Calculated properties

| crystal | space group | case | theory | remark | result |
|---|---|---|---|---|---|
| amorphous Ga17Ge14Se57Te12 | - | - | r2SCAN+rVV10 | a learned potential made the glass; this method failed its lab check; its conductivities tend to be low | Allen-Feldman thermal conductivity at 300 K 0.152 W/(m K); thermal diffusivity at 300 K 0.115 mm²/s |
| Cu2La2O2STe | P4mm | vacancy on the tellurium sublattice | DD-RSH-CAM | - | transition level above valence band (+2/0) 0.68 eV; transition level below conduction band (+2/0) 1.91 eV |
| F9Ga2In3 | R-3c | - | HSE06 | - | calculated band gap 4.23 eV |
| CsMgCl3·6H2O | C2/c | - | r2SCAN | - | powder d 0.00 pm/V; largest d with pump and harmonic polarised alike 0.00 pm/V |